According to DFT (r2SCAN), PdYZn in #62 has a plasma frequency ω_p of 3.98 eV, a r.m.s. Fermi speed of 5.02 ×10⁵ m/s, a product of resistivity and mean free path of 16.7 ×10⁻¹⁶ Ω m², a lowest plasma frequency ω_p of 2.51 eV, a ħω_p (max) of 4.99 eV and a ρλ product along the best axis of 10.3 ×10⁻¹⁶ Ω m².
According to WC, Cd3SnS3Se in P4/mmm has an electronic DOS in a window of about ±0.2 eV centered on the Fermi energy of 0.162 states/eV per atom.